First-principles data

r2SCAN+rVV10 gives NaTlHg2F6 in R3 a bulk modulus of 70 GPa.
r²SCAN gives B2 LaMg in Pm-3m, #221 a density of 4.30 g/cm³ and a cohesive energy of 2.95 eV/atom.
r2SCAN+rVV10 gives BaTl2Bi2 in P6_3/mmc, #194 an energy of formation of -0.35 eV per atom.
phonons alone in r2SCAN, at 300 K predicts that CaNi2Si2 in I4/mmm, #139 has a mean free path of electrons at 300 K in r2SCAN of 7.9 nm.
r²SCAN gives Ni3PS4 in C2, #5 an energy of formation of -0.31 eV per atom.
r2SCAN+rVV10 predicts that thorium ditelluride in I4_1/amd, #141 has a volume of 42.7 Å³ per atom.
r²SCAN gives GaHf2GeTe2 in P-4m2, #115 a density of 9.81 g/cm³, an energy above competing phases of 49 meV/atom, a cohesive energy of 4.70 eV/atom and a states at Fermi level of 0.20 per eV per atom.
r²SCAN gives Er2NiTe2 in P-4m2, #115 a volume of 23.4 Å³ per atom.